{"compound": "C₂H₄N₂O₄", "space_group": "P1̄, no. 2", "method": "r²SCAN+rVV10", "number of electrons in occupied 2p states per N atom": 2.6, "centroid of the occupied N 2p PDOS (E_VBM = 0) [eV]": -5.75}